| formula | space group | theory | shear modulus [GPa] | Young's modulus [GPa] | Poisson ratio | density [g/cm³] | hydrostatic bulk modulus [GPa] | universal anisotropy index |
|---|---|---|---|---|---|---|---|---|
| HfV₃B₄ | Pmm2 | r2SCAN | 206 | 486 | 0.18 | 7.80 | 251 | 0.11 |